Zn$_{4}$MnOS$_{4}$ (Cm, monoclinic), 600 K by r2SCAN meta-GGA -> lattice thermal conductivity 4.8 W/(m K), isotopically pure lattice thermal conductivity 4.9 W/(m K), lattice thermal conductivity in 100 nm grains 3.0 W/(m K), lattice thermal diffusivity 2.2 mm²/s, isochoric heat capacity 2.23 MJ/(m³ K), heat capacity weighted anharmonic linewidth percent of frequency 5.7